Simulation summary

With MACE-MPA-0 (machine-learned potential), we obtain for Cu$_{2}$LaAs$_{2}$ (P-3m1) a volume of the conventional unit cell (Z = 1) of 102.1 Å³ and a volume per atom of 20.42 Å³.
Calculations on NiThC$_{2}$ (Amm2) with r2SCAN yield a volume of the conventional unit cell of 107.1 Å³ and a number of atoms in the cell of 8.
With HSE06, we obtain for Bi$_{4}$Cu$_{3}$La$_{3}$ (I-43d) a volume of the conventional unit cell (40 atoms) of 1019 Å³.
Calculations on LaHgGa2Al4 (P4/mmm) with TM yield a volume of the conventional unit cell of 159.8 Å³ and a number of formula units Z of 1.
With r2SCAN+D3(BJ), we obtain for C$_{4}$H$_{11}$NO$_{2}$Te (Pmn2$_{1}$) (remark: doubtful) a volume of the conventional unit cell of 342.2 Å³, a number of formula units Z of 2 and a volume per atom of 9.006 Å³.
Calculations on Zn$_{2}$CdMgSi$_{2}$O$_{8}$ (C2) with PBEsol yield a volume of the conventional unit cell of 335.7 Å³, a number of formula units Z of 2 and a volume per atom of 11.99 Å³.
With SevenNet-l3i5 (machine-learned potential), we obtain for Fe (Cmcm) a volume of the conventional unit cell (4 atoms) of 41.09 Å³.
Calculations on CaCu4As2 (R-3m) with BEEF-vdW yield a volume of the conventional unit cell (hexagonal axes) of 350.0 Å³ and a number of formula units Z of 3.
Calculations on CsBSe$_{3}$ (P2$_{1}$/c) with r2SCAN yield a volume of the conventional unit cell (20 atoms) of 595.0 Å³ and a volume per atom of 29.75 Å³.
Calculations on BaMg (P4/mmm) with AM05 yield a volume of the conventional unit cell (Z = 1) of 79.79 Å³ and a volume per atom of 39.89 Å³.
Calculations on BiTeI (P3m1) with BLYP (remark: it relaxed far from the starting structure) yield a volume of the conventional unit cell of 210.0 Å³ and a number of formula units Z of 1.
Calculations on Ge$_{2}$BiSb$_{3}$S$_{8}$ (C222) with PBE yield a volume of the conventional unit cell (28 atoms) of 679.3 Å³.
Calculations on SrMg2Pt (R3m) with PBEsol yield a volume of the conventional unit cell (hexagonal axes, 12 atoms) of 306.7 Å³.
Calculations on Cs2CuHgBr5 (Cmc21) with r2SCAN+rVV10 yield a volume of the conventional unit cell (Z = 4) of 1272 Å³.
With MACE-MPA-0 (machine-learned potential), we obtain for Cd$_{3}$ZnBe$_{4}$S$_{2}$Te$_{6}$ (Fmm2) a volume of the conventional unit cell (64 atoms) of 1661 Å³ and a volume per atom of 25.95 Å³.
Calculations on AlAcLi$_{2}$S$_{4}$ (Ama2) with r2SCAN yield a volume of the conventional unit cell of 690.6 Å³ and a number of formula units Z of 4.
With PBEsol, we obtain for SmScIr₄ (F4̄3m, #216) a volume of the conventional unit cell (24 atoms) of 411.6 Å³ and a volume per atom of 17.15 Å³.
Calculations on CdTe (P42/mnm) with r2SCAN yield a volume of the conventional unit cell (8 atoms) of 297.0 Å³ and a volume per atom of 37.12 Å³.
With BLYP, we obtain for Zn$_{3}$CdMg$_{2}$S$_{6}$ (P3m1) a volume of the conventional unit cell of 281.6 Å³ and a number of formula units Z of 1.
With PBE, we obtain for Cu$_{2}$AgCd (P4/mmm) (remark: doubtful: it relaxed to a cell whose proportions differ from the given one's by over 8%) a volume of the conventional unit cell of 61.50 Å³ and a number of formula units Z of 1.
With PBE, we obtain for ZrSb (Fm-3m) a volume of the conventional unit cell of 200.2 Å³ and a number of atoms in the cell of 8.
With HSE06, we obtain for Cu$_{3}$Si (I4/mmm) a volume of the conventional unit cell of 95.82 Å³ and a number of formula units Z of 2.
Calculations on Al$_{2}$Mg$_{10}$Ba (Fmmm) with r2SCAN yield a volume of the conventional unit cell (52 atoms) of 1242 Å³.
With AM05, we obtain for D019 GaTi$_{3}$ a volume of the conventional unit cell of 125.8 Å³ and a number of formula units Z of 2.